InCu3Mg2 in Cmmm, no. 65 was studied in PET-OMat-S (machine-learned potential), where its unit cell volume equals 191.2 Å³, its number of atoms in the cell equals 12 and its volume per atom equals 15.94 Å³.
Within GGA-PBEsol, Cd3Mg3Sb4 in P-42m, no. 111 is found to have a unit cell volume of 291.2 Å³ and a number of formula units Z of 1.
Within SevenNet-l3i5 (machine-learned potential), WAl2 in Fm-3m is found to have a unit cell volume (Z = 4) of 225.7 Å³ and a volume per atom of 18.81 Å³.
La7Zn in Fm-3m was studied in GGA-PBEsol, where its unit cell volume equals 989.9 Å³ and its number of formula units Z equals 4.
Within r²SCAN, Pb2Sr3Ba3SbGe3 in C2, no. 5 is found to have a unit cell volume (24 atoms) of 836.9 Å³ and a volume per atom of 34.87 Å³.
Nb3TaO8 in Cmmm was studied in GGA-PBEsol, where its unit cell volume equals 279.8 Å³, its number of formula units Z equals 2 and its volume per atom equals 11.66 Å³.
Within PBEsol+D3(BJ), Ga4P3Sb in P-43m, no. 215 is found to have a unit cell volume of 174.8 Å³ and a number of atoms in the cell of 8.
Within GGA-PBEsol, BaSb2Te in P4/mmm, no. 123 is found to have a unit cell volume (Z = 1) of 119.7 Å³ and a volume per atom of 29.93 Å³.
Within GGA-PBE, CaLiNaI4 in P2/m, no. 10 is found to have a unit cell volume (Z = 1) of 257.1 Å³.
TaTbO4 in P2/c, no. 13 was studied in r²SCAN, where its unit cell volume equals 148.2 Å³ and its number of formula units Z equals 2.
Zr3RhN in Cmcm was studied in GGA-PBEsol, where its unit cell volume equals 327.7 Å³ and its number of formula units Z equals 4.
Within GGA-PBEsol, Mo3Ta2HfC6 in Pm, no. 6 is found to have a unit cell volume (12 atoms) of 129.0 Å³.
Within optB88-vdW, WTa5C6 in C2/m, no. 12 is found to have a unit cell volume of 267.3 Å³ and a number of formula units Z of 2.
Sc2S in P63mc was studied in GGA-PBEsol, where its unit cell volume (6 atoms) equals 119.6 Å³ and its volume per atom equals 19.93 Å³.
Within r2SCAN+U+rVV10, Mo3Ni2Cl14 in P1, no. 1 is found to have a unit cell volume of 1315 Å³ and a number of atoms in the cell of 57.
Within r2SCAN+rVV10, CrAlScFeTe6 in Cm, no. 8 is found to have a unit cell volume of 577.6 Å³ and a number of formula units Z of 2.